KRbS in P42/mmc, no. 131 by PET-OMAD-S+D3(BJ) (machine-learned potential) -> bulk modulus 21 GPa
Sr2ScTaO6 in P21/c by DFT-r2SCAN -> rms displacement at 298 K (Ta, a) 0.053 Å, rms displacement at 298 K (Ta, b) 0.053 Å, rms displacement at 298 K (Ta, c) 0.054 Å, rms displacement at 298 K (O, a) 0.086 Å, rms displacement at 298 K (O, b) 0.092 Å, rms displacement at 298 K (O, c) 0.088 Å
β-CdUO4, (010) face, 3.5 Å thick film by DFT-r2SCAN -> surface energy 0.46 J/m2
Au2CaGe2 in I4/mmm, no. 139 by DFT-r2SCAN -> colour CIELAB (L*) 73, colour CIELAB (a*) -1, colour CIELAB (b*) -9, colour CIELAB (C*) 9
Cd2OSe in I-42d, no. 122 by r2SCAN + SOC (remark: The undoped crystal's own electrons and holes change the coefficient by 10 μV/K or more up to 10¹⁸ per cm³ at 300 K, up to 10¹⁹ at 600 K and up to 10²⁰ at 900 K, and the second set's often at heavier doping and lower temperature too. Those values, of which some even have their sign reversed, hang on the gap, and on giving electrons and holes the same relaxation time. r2SCAN usually makes a gap too narrow. HSE06 gives these bands a gap of 0.81 eV) -> undoped Seebeck coefficient (a, 300 K) -417 μV/K, undoped Seebeck coefficient (a, 600 K) -213 μV/K, undoped Seebeck coefficient (a, 900 K) -160 μV/K, undoped Seebeck coefficient (c, 300 K) -297 μV/K, undoped Seebeck coefficient (c, 600 K) -169 μV/K, undoped Seebeck coefficient (c, 900 K) -128 μV/K
U2PaRb3Se6 in C2/m, no. 12 by r2SCAN+rVV10 -> sizes of spin moments (with spin-orbit coupling, Pa) 1.13 μB, sizes of spin moments (with spin-orbit coupling, U) 2.52 μB
EuLi2GeO4 in I-42m, no. 121 by DFT-r2SCAN -> energy above hull 27 meV/atom, cohesive energy 4.98 eV/atom, density 5.39 g/cm³
Co3Mg2CuO8 in R3m, no. 160 by r2SCAN+U -> bulk modulus 193 GPa
In2Rh4MgY in P4/mmm, no. 123 by DFT-r2SCAN -> nearest neighbours (Mg–Rh) 2.75 Å, nearest neighbours (Rh–In) 2.75 Å, nearest neighbours (Y–Rh) 2.84 Å
TlAlGeS3 in P21/m, S vacancy, site 2e at 0.64 0.25 0.4, in the growth that favours it most by r2SCAN with HSE06 band edges (remark: further charges may be stable) -> formation energy with Fermi level at valence band top (charge +2) 1.25 eV, formation energy with Fermi level at valence band top (charge +1) 1.21 eV, formation energy with Fermi level at valence band top (charge 0) 1.62 eV
NbMnCuS4 in Imma, no. 74 by DFT-r2SCAN -> magnetic moment 0.00 μB/atom
a-Ti13Hf11.2Al10.9O64.9 by r2SCAN+rVV10 (remark: a learned potential made the glass) -> density 5.69 g/cm³
La2Si5 in Cmmm by r2SCAN+rVV10 (remark: with most of the surface rearranged) -> elongation of the equilibrium shape 1.06, flatness of the equilibrium shape 1.028, mean surface energy of the equilibrium shape 0.89 J/m², formation energy of a 5 nm particle -0.251 eV per atom, sphericity of the equilibrium shape 0.94
Zn3P2S8 in P-4n2, no. 118, V_Zn center, 2a (0, 0, 0) by DFT-HSE06 (remark: further charges may be stable) -> transition level above valence band (0/-2) 0.89 eV, transition level below conduction band (0/-2) 2.56 eV
hexagonal InMnO3 in P63cm, no. 185 by r2SCAN+U and HSE06 -> largest longitudinal e 0.57 C/m², largest longitudinal d 2.9 pC/N, largest shear d 3.5 pC/N, size of hydrostatic d 0.3 pC/N, largest longitudinal g 18.7 mV m/N, largest thickness coupling k2 0.7 %
Ir3RuSi2 in Pmc21, no. 26 by DFT-r2SCAN -> lattice constant a 3.981 Å, lattice constant b 7.556 Å, lattice constant c 5.317 Å
LuLiTe2 in R-3m, no. 166 by PET-OMAD-S+D3(BJ) (machine-learned potential) -> volume 24.9 Å³/atom
RuCuLaSrO6 in Pc, no. 7 by DFT-r2SCAN (remark: elastically unstable) -> elastic constant (C11) 239 GPa, elastic constant (C12) 112 GPa, elastic constant (C13) 124 GPa, elastic constant (C22) 174 GPa, elastic constant (C23) 92.8 GPa, elastic constant (C33) 290 GPa
TlS in R-3m by r2SCAN+rVV10 -> interband ε2 (3 eV) 10, interband ε2 (5 eV) 6.8
AlGaSb2(110) with a Pt5Ga3 overlayer by DFT-r2SCAN -> interface energy -0.26 J/m²
orthorhombic VBaS3 in Cmc21, no. 36 by DFT-HSE06 -> computed band gap 1.95 eV
Pb3Yb in Pm-3m, no. 221, (111) face, 11.1 Å thick film by DFT-r2SCAN -> work function 3.64 eV
Ir3CuAl4 in P2/m by MACE-MPA-0 (machine-learned potential) (remark: without LO-TO splitting) -> highest zone-center phonon 348 cm-1
tetragonal BiOF(001)/orthorhombic InGaN2(010) [wurtzite (10-10)] by r2SCAN+rVV10 -> work of separation 0.934 J/m², shortest distance across 1.97 Å, interface dipole -1.11 eV